First-principles data

With DFT-LDA, we obtain for monoclinic HfGeSi4N8 in Pm, no. 6 (remark: doubtful: it includes the strain energy of another functional's geometry) a ΔE_mix vs. Pm GeSi2N4 and Pm HfSi2N4 of 18.70 meV atom⁻¹.